compound	space group	theory	DOS at the Fermi level [per eV per atom]
VOTe	Pmmn	r2SCAN+rVV10	0.31
LaIr3	R-3m	r2SCAN meta-GGA	0.81